DFT results

[r2SCAN + spin-orbit coupling] Ag1 P1 Rb2 S4 (P-1): valence-band spin splitting = 0.00 meV, valence-band linear Rashba/Dresselhaus spin-splitting coefficient = 0.00 eV Å, spin splitting of the conduction band = 0.00 meV, k-linear conduction-band spin-splitting coefficient = 0.00 eV Å
[r²SCAN] Al1 Co1 Ir1 V1 (F-43m), 193Ir Mössbauer spectrum: chemical isomer shift of Ir relative to iridium metal = 1.29 mm/s, Ir quadrupole splitting = 0.00 mm/s
[r2SCAN+rVV10] Sc2 Te4 V1 (Cm): single-axis rms displacement u_rms (Sc, 0 K) = 0.048 Å, single-axis rms displacement u_rms (V, 0 K) = 0.048 Å, single-axis rms displacement u_rms (Te, 0 K) = 0.038 Å
[SevenNet-l3i5 (machine-learned potential)] B1 Ca1 Ir3 (Pm-3m) (remark: without LO-TO splitting): highest phonon wavenumber at q = 0 (without LO–TO splitting) = 464 cm-1
[RPA@PBEsol] Ni2 Pd1 Ta1 (P4/mmm) (remark: doubtful: it includes the strain energy of another functional's geometry): ΔHf = -0.21 eV per atom
[r2SCAN + spin-orbit coupling] CaSeO4·2H2O (C2/c), electrons: Seebeck coefficient (1e+18 cm⁻³ doping, 600 K) = -527 uV/K, Seebeck coefficient (1e+19 cm⁻³ doping, 600 K) = -330 uV/K, Seebeck coefficient (1e+20 cm⁻³ doping, 600 K) = -150 uV/K, Seebeck coefficient (1e+21 cm⁻³ doping, 600 K) = -38 uV/K
[r2SCAN+rVV10] Ba2 Pd1 (P63mc): Ba 5d contribution to N(EF) in states per eV per Ba atom = 0.44, Pd 4d contribution to N(EF) in states per eV per Pd atom = 0.023
[r2SCAN+rVV10] As1 Ba2 Bi1 Ge1 (P21/m): As 4p contribution to N(EF) in states per eV per As atom = 0.089
[r²SCAN] Au9 Bi2 La1 (R-3m): imaginary dielectric function ε2 (interband only) at 0.5 eV = 61, imaginary dielectric function ε2 (interband only) at 0.75 eV = 42, imaginary dielectric function ε2 (interband only) at 1 eV = 47, imaginary dielectric function ε2 (interband only) at 1.25 eV = 30, imaginary dielectric function ε2 (interband only) at 1.5 eV = 27, imaginary dielectric function ε2 (interband only) at 2 eV = 21
[r2SCAN + spin-orbit coupling] O3 P1 Tl1 (P21/c), conduction electrons: Seebeck coefficient (1e+18 cm⁻³ doping, 900 K) = -623 uV/K, Seebeck coefficient (1e+19 cm⁻³ doping, 900 K) = -425 uV/K, Seebeck coefficient (1e+20 cm⁻³ doping, 900 K) = -230 uV/K, Seebeck coefficient (1e+21 cm⁻³ doping, 900 K) = -72 uV/K
[r2SCAN+rVV10] Br8 Ga2 Sn3 (C2/m): formation energy relative to the convex hull = 95 meV per atom, cohesive energy Ec = 2.85 eV per atom, mass per unit volume = 4.27 g/cm³, ΔHf (incl. SOC) = -0.667 eV per atom
[r²SCAN] Be1 Li1 N1 (P21/c): bulk modulus B = 99 GPa
[r²SCAN] As1 Ba2 P1 Pd6 (R-3m): imaginary dielectric function ε2 (interband only) at 3 eV = 9.8, imaginary dielectric function ε2 (interband only) at 5 eV = 5.0
[r2SCAN+rVV10] Au1 Ba1 Se2 Te1 Y1 (Cmcm): calculated lowest direct bandgap including spin-orbit interaction = 1.12 eV
[r²SCAN] Ag2 Cu1 Mo2 (I4mm), at p = 12 GPa: minimum optical phonon frequency ω_min at the Γ point (imaginary modes negative) = 90.26 cm-1
[r²SCAN] Cr3P (I-4): largest spin magnetic moment in an atom-centered sphere = 2.78 μB, average spin splitting in the highest 1 eV of occupied states = 0.048 eV, average spin splitting within 1 eV above the conduction band minimum = 0.060 eV, highest degree of spin polarisation of an electric current = 20 %, energy of the lowest competing magnetic order relative to the lowest altermagnetic order = 4.5 meV per magnetic atom
[r2SCAN+rVV10] IO2F (P212121): formation energy relative to the convex hull = 0.0 meV per atom, cohesive energy Ec = 2.76 eV per atom, mass per unit volume = 5.21 g/cm³, ΔHf (incl. SOC) = -0.730 eV per atom
[r2SCAN+rVV10] monoclinic Lu2WO6(100)/tetragonal ZnGeP2(100) stack: shortest interatomic distance across the interface = 1.64 Å
[r²SCAN] Cr1 Ge2 S14 Y6 (P1), (011) facet, S-terminated, with S and Y beneath, from the bulk band edges: E_vac − E_VBM = 4.38 eV
[HSE] AgZn2InS4 (I-42m), S vacancy: ε(0/+2) − Ev = 0.89 eV, Ec − ε(0/+2) = 1.28 eV
[MACE-MPA-0+D3(BJ) (machine-learned potential)] Ga2TeSe (R3m): minimum optical phonon frequency ω_min at the Γ point (imaginary modes negative) = 51.16 cm-1
[r²SCAN] Ag4 Ga2 Zn5 (P2/m): ε1 at 633 nm = -24, optical dielectric constant (imaginary part, 633 nm) = 26
[HSE] Mn5Pd (P-3m1) (remark: doubtful): electronic density of states near the Fermi level (within about 0.2 eV) = 0.791 states/eV per atom
[r2SCAN + spin-orbit coupling] Li1 Sb1 Sr1 (Pnma), p-type conduction (remark: The undoped crystal's own electrons and holes change the coefficient by 10 μV/K or more up to 10¹⁸ per cm³ at 900 K, and the second set's often at heavier doping and lower temperature too. Those values hang on the gap, and on giving electrons and holes the same relaxation time. r2SCAN usually makes a gap too narrow. HSE06 gives these bands a gap of 1.01 eV): Seebeck coefficient (1e+18 cm⁻³ doping, 300 K) = 348 uV/K, Seebeck coefficient (1e+19 cm⁻³ doping, 300 K) = 170 uV/K, Seebeck coefficient (1e+20 cm⁻³ doping, 300 K) = 71 uV/K